Compound	Space group	System	Functional	Remark	Magnetic moment [μB/atom]	expt.
Zr7Nb6N15	C2/m	-	r²SCAN	-	0.00	-
CoTi3S6	P6322	-	r²SCAN	-	0.10	CoTi3S6 (phase not stated): saturation moment per atom = 0.05 μB (saturation moment, per intercalated metal atom)
CoPt8	I4/mmm	-	r²SCAN	-	0.46	-
AsP	P3m1	-	r²SCAN+D4	-	0.00	-
EuSc3(BO3)4	C2/c	-	r²SCAN	-	0.30	-
Ba2TiO4	I4/mmm	-	r²SCAN	-	0.00	-
Rh2Te	Pnma	-	GGA-PBEsol	-	0.00	-
red bronze KMo3O9	C2/m	-	r²SCAN+rVV10	-	0.00	-
BaV3Rh5	C2/m	-	r²SCAN	-	0.00	-
PbBi2CdMn4Al2O16	Pm	-	r²SCAN+rVV10	-	0.00	-
Y3AuZn3	Imm2	-	r²SCAN	-	0.11	-
NaCu2CoF6	P1	-	r²SCAN+U	-	0.40	-
ZnNiPtO4	Imma	-	r²SCAN+U	-	0.00	-
BaInF6	P2/c	-	r²SCAN	-	0.00	-
Sr24AgSi7O8	Pm	-	r²SCAN+rVV10	-	0.00	-
BaFePtP2	F222	-	TM	-	0.00	-
Tb2MgGa2	P4/mbm	-	r²SCAN	4f moments left out	0.00	-
LaSb3O9	Cmcm	-	r²SCAN	-	0.00	-
CuRuO4	P21/c	-	r²SCAN	-	0.00	-
Cr2Al3	P4132	-	r²SCAN	-	0.00	-
CrNiF6	R-3	-3% biaxial strain in the (0001) plane	HSE	-	0.00	-
NaAg7Cd16Al8S32	I-42m	-	r²SCANh	-	0.00	-
Ba2LaHfO6	C2/m	-	r²SCAN	-	0.10	-
Sr2FeNpO6	P21/c	-	r²SCAN+U	-	0.50	-
TiO2	P321	-	GGA-PBEsol	-	0.00	-
KAg2VBr6	P1	-	r²SCAN+U+rVV10	-	0.20	-
HfTi3Ga2	Pmc21	-	r²SCAN	-	0.00	-
Hf3Ti2Sb3	P63/mcm	-	r²SCAN	-	0.00	-
Fe3(PO4)(OH)6·3H2O	Cmc21	-	r²SCAN+U+rVV10	-	0.17	-
CaLa2CoO6	R-3	-	r²SCAN+rVV10	the magnetic order is undecided	0.10	-
HfAsTe	Immm	-	r²SCAN+D4	-	0.00	-
Mn2Co3Al	Cmmm	+2.25% biaxial (100) strain at constant perpendicular cell length	r²SCAN+rVV10	-	1.35	-